| Compound | Space group | Case | Method | Result |
|---|---|---|---|---|
| Ag1 Hg1 Se1 Te1 Tl1 | Pnma, orthorhombic | temperature: 600 | PET-OMat, anharmonic (SCPH), on a structure that the potential relaxed and DFT didn't | lowest static frequency in the superlattice at 600 K by SCPH in a learned potential -5 cm⁻¹; static frequency of the softest mode that doubles the cell at 600 K by SCPH in a learned potential -2 cm⁻¹; static frequency of the lowest optical mode at Γ at 600 K by SCPH in a learned potential 9 cm⁻¹; static frequency of the lowest optical mode at Γ, if it's polar, at 600 K by SCPH in a learned potential 9 cm⁻¹; anharmonicity σ, with zero-point motion, at 600 K by SCPH in a learned potential 0.61; volume at 600 K by SCPH in a learned potential 32.29 Å³ per atom |
| Ba2 Sn1 | Fm-3m, cubic | temperature: 600 | PET-OMat, anharmonic (SCPH), on a structure that the potential relaxed and DFT didn't | lowest static frequency in the superlattice at 600 K by SCPH in a learned potential 22 cm⁻¹; static frequency of the softest mode that doubles the cell at 600 K by SCPH in a learned potential 26 cm⁻¹; static frequency of the lowest optical mode at Γ at 600 K by SCPH in a learned potential 68 cm⁻¹; anharmonicity σ, with zero-point motion, at 600 K by SCPH in a learned potential 0.39; volume at 600 K by SCPH in a learned potential 52.00 Å³ per atom; vibrational free energy at 600 K by SCPH in a learned potential -294.3 meV per atom |
| Na2PdAs2 | Cmcm | temperature: 600 | PET-OMat, anharmonic (SCPH), on a structure that the potential relaxed and DFT didn't | lowest static frequency in the superlattice at 600 K by SCPH in a learned potential 18 cm⁻¹; static frequency of the softest mode that doubles the cell at 600 K by SCPH in a learned potential 18 cm⁻¹; static frequency of the lowest optical mode at Γ at 600 K by SCPH in a learned potential 38 cm⁻¹; anharmonicity σ at 600 K by SCPH in a learned potential 0.44; volume at 600 K by SCPH in a learned potential 24.79 Å³ per atom; vibrational free energy at 600 K by SCPH in a learned potential -209.6 meV per atom |
| Cd1 K1 Sb1 | P4/nmm, tetragonal | temperature: 600 | PET-MAD, anharmonic (SCPH), on a structure that the potential relaxed and DFT didn't | lowest static frequency in the superlattice at 600 K by SCPH in a learned potential 19 cm⁻¹; static frequency of the softest mode that doubles the cell at 600 K by SCPH in a learned potential 19 cm⁻¹; static frequency of the lowest optical mode at Γ at 600 K by SCPH in a learned potential 51 cm⁻¹; anharmonicity σ, with zero-point motion, at 600 K by SCPH in a learned potential 0.42; volume at 600 K by SCPH in a learned potential 33.62 Å³ per atom; vibrational free energy at 600 K by SCPH in a learned potential -242.8 meV per atom |